DFT results

Crystal & Space group & Functional & Remark & E_f [eV per atom] \\
\hline
TaNbS4 & P2/m & RPBE & doubtful: it includes the strain energy of another functional's geometry & -0.86 \\
Cs3NaF4 & Pm-3m & PBE & - & -2.53 \\
KCu3Se3 & Pm-3n & r2SCAN+rVV10 & - & -0.49 \\
MgFe(CO3)2 & R-3 & r2SCAN+U & - & -1.96 \\